Calculated properties

Crystal, Symmetry, System, Method, Remark, Result
Td-WTe2, -, -, PBE+U, without LO-TO splitting, maximum zone-center phonon frequency (no LO-TO splitting) 165 1/cm
R-3m Bi2Se3(0001) on P4/nmm PrOBr(001), -, -, r2SCAN+rVV10 with HSE06 band edges, 4f levels left out, valence band offset (Bi2Se3 relative to PrOBr) 1.96 eV; conduction band offset (Bi2Se3 relative to PrOBr) -3.19 eV
FeWN2, P63/mmc, -, r2SCAN, -, mass per unit volume 11.32 g/cm^3; ΔE vs. competing phases -10 meV/atom; cohesive energy of the solid 5.96 eV atom⁻¹
Hf2VCo3, R-3m, -, r2SCAN, -, "abs. cross section per particle volume (small sphere in water, 400–700 nm) 9.5 μm²/μm³; abs. cross section per particle volume (small sphere in water, 700–1350 nm) 3.7 μm²/μm³"
TiO2, Pnma, -, r2SCAN, -, Bader volume averaged over Ti sites 6.9 Å³; Bader volume averaged over O sites 12.8 Å³
SrMgSi, Pnma, -, r2SCAN, -, average on-site IFC (Sr) 68 N/m; average on-site IFC (Mg) 68 N/m; average on-site IFC (Si) 80 N/m
n = 2 Ruddlesden–Popper Ba3Hf2S7, -, -, HSE06 with spin–orbit coupling, -, intrinsic Seebeck coefficient at 900 K with DOS scattering -854 μV K⁻¹
RhCuB, Fdd2, -, r2SCAN, -, theoretical electronic band gap 0.00 eV
Ti4Ni2O, Fd-3m, -, r2SCAN+D3, -, ΔE_f -1.16 eV atom⁻¹
Ca3Al2P4, C2/c, "C on P's site, site 8f at 0.16 0.09 0.94", r2SCAN with HSE06 band edges, -, "no-phonon line energy for electron trapping by the defect in charge state 0 1.60 eV; d_FC (electron capture, initial charge state 0) 0.44 eV; average phonon energy ⟨ħω⟩ for electron trapping at a defect of charge 0 37 meV; lower-bound estimate of the Huang–Rhys parameter S for electron trapping in charge state 0 11.8; classical nonradiative multiphonon (NMP) barrier for electron capture in charge state 0 0.76 eV; free-to-bound emission peak (radiative electron capture, initial q = 0) 1.16 eV"
TiV2O4, Fd-3m, -, spin-polarised G0W0@HSE06, -, E(lowest unoccupied d) − E_CBM (G₀W₀/HSE06) 0.00 eV
CeLi2In, P4/mmm, -, MS0, -, ΔE_f -0.06 eV atom⁻¹
KSnPS4, P21/c, -, r2SCAN, -, E(VB) − E(VB−1) 0.00 eV
Ga3AlPAs3, Pmm2, (001) in-plane biaxial strain of +3%, optB86b-vdW, -, strain-induced change in total energy 13.48 meV/atom; avg. in-plane stress (+ = tension) 3.074 GPa
orthorhombic RuP2 (010) with a tetragonal ZrH2 (101) overlayer, -, -, r2SCAN+rVV10 with HSE06 band edges, this method failed a lab check: a barrier's change between two metals on one substrate, n-type SBH -0.06 eV; p-type SBH 1.10 eV
C7H5Cl2N3, P-1, -, r2SCAN+rVV10, -, theoretical electronic band gap 3.23 eV
Li2USnCl8, P-1, -, r2SCAN+U, -, effective valence band density of states (300 K) 1.6e+20 per cm³; energy offset ΔE to the next same-spin valence band 0.27 eV; depth of the opposite-spin valence-band top below the VBM 0.14 eV
W4Ag, I4/mmm, -, EAM (force field), doubtful: it relaxed to a cell whose proportions differ from the given one's by over 8%, wavenumber of the lowest-lying optical phonon at the Brillouin zone centre (negative if imaginary) 105.4 1/cm
LaMg3Bi3, R-3, free holes, r2SCAN with spin–orbit coupling, "The undoped crystal's own electrons and holes change the coefficient by 10 μV/K or more up to 10¹⁸ per cm³ at 600 K and up to 10¹⁹ at 900 K, and the second set's often at heavier doping and lower temperature too. Those values hang on the gap, and on giving electrons and holes the same relaxation time. r2SCAN usually makes a gap too narrow. HSE06 gives these bands a gap of 0.48 eV", maximum power factor divided by relaxation time at 300 K 5.1 ×10¹⁰ W/(m K² s); maximum power factor divided by relaxation time at 600 K 13 ×10¹⁰ W/(m K² s); maximum power factor divided by relaxation time at 900 K 23 ×10¹⁰ W/(m K² s)
BaCa6, C2/m, -, r2SCAN, -, stiffness matrix element C46 -3.9 GPa
Mn3Pd4Ge, I4/mmm, -, r2SCAN, -, Re(ε) at 633 nm -1.1; imaginary permittivity ε″ at 633 nm 23
Ir3Rh, P4/mmm, "Cu substituting for Ir (next to 12 Ir), 1 in 24", PBEsol, -, ΔE_sub 0.51 eV
Sr4Ru2WO12, R-3, -, r2SCAN, -, mean atomic volume 12.8 Å³/atom
Ba3Cd2Sb4, C2/m, free holes, HSE06 with spin–orbit coupling, -, thermoelectric power at 300 K and a carrier density of 1e+18 cm⁻³ -21 μV K⁻¹; thermoelectric power at 300 K and a carrier density of 1e+19 cm⁻³ -16 μV K⁻¹; thermoelectric power at 300 K and a carrier density of 1e+20 cm⁻³ 38 μV K⁻¹; thermoelectric power at 300 K and a carrier density of 1e+21 cm⁻³ 14 μV K⁻¹